{"formula": "rhombohedral CrMn4Co10Ge5", "sg": "No. 166", "xc": "DFT-PBE", "unit-cell volume (hexagonal axes) [Å³]": 706.2, "number of formula units Z": 3, "volume per atom [Å³]": 11.77}
{"formula": "orthorhombic Si2CGe", "sg": "No. 26", "xc": "CHGNet 0.3.0 (machine-learned potential)", "remark": "doubtful: it relaxed to a cell whose proportions differ from the given one's by over 8%", "volume of the unit cell [Å³]": 119.0, "number of formula units Z": 2, "volume per atom [Å³]": 14.88}
{"formula": "CuBiS2", "sg": "R-3m", "xc": "DFT (r2SCAN)", "conventional cell volume (hexagonal axes) [Å³]": 325.8, "number of atoms in the cell": 12}
{"formula": "tetragonal CaCdBe(SO4)F4", "sg": "No. 119", "xc": "HSEsol", "volume of the unit cell [Å³]": 284.6, "number of formula units Z": 2, "volume per atom [Å³]": 11.86}
{"formula": "monoclinic LaV3O9", "sg": "No. 11", "xc": "DFT (r2SCAN)", "unit-cell volume [Å³]": 345.5, "number of atoms in the cell": 26}
{"formula": "rhombohedral Ta6NbC7", "sg": "No. 166", "xc": "PET-MAD-S 1.6 (machine-learned potential)", "cell volume (hexagonal axes, Z = 3) [Å³]": 467.5}
{"formula": "CoNi5Al9", "sg": "R3", "xc": "EAM (force field)", "unit cell volume (hexagonal axes, Z = 3) [Å³]": 706.0}
{"formula": "cubic ScMgZnAl", "sg": "No. 216", "xc": "DFT (r2SCAN)", "unit cell volume [Å³]": 292.2, "number of atoms in the cell": 16}
{"formula": "Cs4ZnSnSb2Te2", "sg": "Pccm", "xc": "hybrid DFT (HSE06)", "unit cell volume (Z = 2) [Å³]": 918.6}
{"formula": "tetragonal NiAl4Si", "sg": "No. 123", "xc": "PET-OMat-S (machine-learned potential)", "unit-cell volume [Å³]": 99.20, "number of atoms in the cell": 6}
{"formula": "K", "sg": "Im-3m", "xc": "revPBE+D3", "volume of the unit cell (2 atoms) [Å³]": 144.2, "volume per atom [Å³]": 72.08}
{"formula": "CdHgO2", "sg": "P4/nmm", "xc": "SOGGA", "cell volume V [Å³]": 108.4, "number of formula units Z": 2}
{"formula": "Sc4RhInGa2", "sg": "R-3m", "xc": "PET-OMat-S (machine-learned potential)", "unit cell volume (hexagonal axes) [Å³]": 466.5, "number of formula units Z": 3, "volume per atom [Å³]": 19.44}
{"formula": "tetragonal K2CdCl2F2", "sg": "No. 139", "xc": "DFT (r2SCAN)", "cell volume (Z = 2) [Å³]": 309.7}
{"formula": "Ca4GeTe2S3", "sg": "C2", "xc": "DFT-PBEsol", "unit cell volume (20 atoms) [Å³]": 512.2, "volume per atom [Å³]": 25.61}
{"formula": "orthorhombic Ta2Se5", "sg": "No. 55", "xc": "SevenNet-l3i5+D3(BJ) (machine-learned potential)", "remark": "doubtful: it relaxed to a cell whose proportions differ from the given one's by over 8%", "volume of the conventional unit cell [Å³]": 347.3, "number of atoms in the cell": 14, "volume per atom [Å³]": 24.80}
{"formula": "tetragonal Mg2Ir3Ge", "sg": "No. 123", "xc": "DFT (r2SCAN)", "unit cell volume [Å³]": 86.58, "number of atoms in the cell": 6, "volume per atom [Å³]": 14.43}
{"formula": "Ni3S2", "sg": "R32", "xc": "B3LYP", "unit cell volume (hexagonal axes, Z = 3) [Å³]": 209.1}
{"formula": "orthorhombic Bi2I4O13", "sg": "No. 19", "xc": "optB86b-vdW", "cell volume V [Å³]": 1183, "number of formula units Z": 4}
{"formula": "orthorhombic La2AlGe2", "sg": "No. 63", "xc": "DFT (LDA)", "conventional cell volume (Z = 4) [Å³]": 474.0}
{"formula": "Ba3HfSn2O9", "sg": "Cmmm", "xc": "MACE-MPA-0 (machine-learned potential)", "cell volume [Å³]": 441.4, "number of formula units Z": 2}
{"formula": "wurtzite ZnO", "sg": "P63mc", "xc": "PET-OMat-S+D3(BJ) (machine-learned potential)", "cell volume (Z = 2) [Å³]": 48.53}
{"formula": "KGaF4", "sg": "I-4m2", "xc": "PET-MAD-S 1.6+D3(BJ) (machine-learned potential)", "volume of the conventional unit cell [Å³]": 184.9, "number of atoms in the cell": 12, "volume per atom [Å³]": 15.41}
{"formula": "monoclinic BaTi2Se4", "sg": "No. 10", "xc": "DFT-PBEsol", "unit cell volume [Å³]": 174.1, "number of atoms in the cell": 7}